Within r2SCAN+rVV10, triclinic C$_{18}$H$_{15}$BrNO$_{3}$P in P$\bar{1}$ is found to have an E_above_hull of 218 meV atom⁻¹, a cohesive energy of the solid of 5.13 eV atom⁻¹ and a crystallographic density D$_{x}$ of 1.59 g/cc.
Within r2SCAN+U, orthorhombic UCe$_{2}$LaO$_{8}$ in Pmmm is found to have an E_above_hull of 22 meV atom⁻¹ and a crystallographic density D$_{x}$ of 7.91 g/cc.
rhombohedral OsTlO$_{3}$ in R$\bar{3}$ was studied in r2SCAN+rVV10, where its E_above_hull equals 50 meV atom⁻¹, its cohesive energy of the solid equals 4.94 eV atom⁻¹, its crystallographic density D$_{x}$ equals 9.04 g/cc and its energy of formation including the spin-orbit interaction equals -1.020 eV atom⁻¹.
trigonal ZnSrAsH in P3m1 was studied in r2SCAN, where its E_above_hull equals 0.0 meV atom⁻¹, its cohesive energy of the solid equals 2.97 eV atom⁻¹ and its crystallographic density D$_{x}$ equals 5.12 g/cc.